Computed values

At the r²SCAN+rVV10 level, a free-standing 2D crystal of MoAg2Br6 (space group R-3, no. 148) (thickness of 2 layers) shows a cleavage energy of 0.3 J/m².
According to DFT-r2SCAN, PtPd2Rh (space group P6_3/mmc, no. 194) has a bulk modulus of 211 GPa.